Calculated properties

Q: What does r²SCAN give for monoclinic Cu2PSe3 in C2/m?
A: The cell volume is 500.6 Å³ and the number of atoms in the cell is 24.

Q: What does r2SCAN+rVV10 give for rhombohedral CsSbTe2 in R-3m?
A: The cell volume (hexagonal axes) is 466.1 Å³ and the number of atoms in the cell is 12.